First-principles data

Be4MnSc (F-43m) by DFT-r2SCAN => ρ 3.45 g/cc, energy relative to competing phases 35 meV atom⁻¹, atomization energy per atom 3.91 eV per atom, D(EF) 0.60 per eV per atom
CoNiO2 (R-3m) by DFT-r2SCAN => ρ 6.72 g/cc, atomization energy per atom 4.88 eV per atom
Rb2NaGdF6 (Fm-3m) by DFT-PBE => V/N 18.8 Å³ per atom
KB5C (P4/nmm) by DFT-r2SCAN => clamped-ion dielectric permittivity ε(∞) 5.74, frequency of the lowest Γ-point optical mode 185 cm-1, highest zone-centre vibrational frequency including the LO shift 1259 cm-1
Ir3TmB2 (P6/mmm) by DFT-r2SCAN (remark: 4f levels left out) => computed Eg 0.00 eV
wurtzite ZnO (P63mc) by PW91 => computed lowest direct band-gap energy E_dir 0.747 eV [expt.: band gap 3.44 eV (0 K, direct)]
thallium fluoride (TlF) (P2_13) by DFT-HSE06 => computed Eg 3.76 eV
BeTe (F-43m), (110) surface by DFT-r2SCAN => surface energy 0.45 J/m^2
VMn2Rh (Fm-3m) by DFT-PBE => ρ 8.16 g/cc, atomization energy per atom 4.88 eV per atom, D(EF) 0.44 per eV per atom
FeCsO3 (Pbcm) by DFT-r2SCAN => V/N 19.0 Å³ per atom
IrPtF8 (P2_1) by DFT-PBE => ρ 5.13 g/cc, energy relative to competing phases 36 meV atom⁻¹, atomization energy per atom 3.54 eV per atom
Ga2BAs2Sb (I-4m2) by MACE-MPA-0 (machine-learned potential) => lowest zone-center optical phonon frequency (negative if imaginary) 56.89 cm-1
Mo2WB2 (P4/mbm) by DFT-r2SCAN => ρ 11.56 g/cc, energy relative to competing phases 56 meV atom⁻¹, atomization energy per atom 6.69 eV per atom, D(EF) 0.46 per eV per atom
Au3K3P2 (R-3m) by r²SCAN+rVV10 => ρ 6.16 g/cc, energy relative to competing phases -42 meV atom⁻¹, atomization energy per atom 3.20 eV per atom
KTaO3 (Pm-3m) by LAK => me* 0.44 m0 [expt.: electron mass 0.5 m_e (density-of-states, degenerate n-type, Schottky barrier tunnelling)]
PdCs2Sb2 (Cmcm) by DFT-HSE06 => computed Eg^dir 1.52 eV
LaSbOSe2 (P-42m) by DFT-r2SCAN => ρ 5.78 g/cc, atomization energy per atom 4.74 eV per atom
OsTcZr2 (Fm-3m), (111) slab by DFT-r2SCAN => work function Φ 3.63 eV
HgZnSeTe (R3m) by Stillinger-Weber (force field) => stiffness matrix element C44 20.05 GPa, Voigt-Reuss-Hill Poisson ratio ν_VRH 0.345, longitudinal wave speed cL in a polycrystal 3.381 km/s, transverse acoustic velocity vT in polycrystalline form 1.643 km/s, ΘD (elastic) 181.7 K
Be2Cu2MnZr (Cmmm) by DFT-r2SCAN => ρ 6.31 g/cc, atomization energy per atom 4.18 eV per atom, D(EF) 0.50 per eV per atom
AgNbS2 (R-3m) by r²SCAN+rVV10 => formation enthalpy -0.91 eV per atom
Li4TeI2 (P-3m1) by r²SCAN+rVV10 => ρ 3.48 g/cc, energy relative to competing phases 18 meV atom⁻¹, atomization energy per atom 2.97 eV per atom
Ti2GeO6 (C222) by DFT-PBEsol => length of lattice vector a 5.659 Å, cell parameter along the b axis 9.686 Å, unit-cell parameter c 6.174 Å, ρ 2.594 g/cc, mean nearest-neighbour distance 1.770 Å, d_min(Ge–first shell) 1.743 Å
Pd2IrSc3Gd3 (P-62m) by DFT-r2SCAN => formation enthalpy -0.68 eV per atom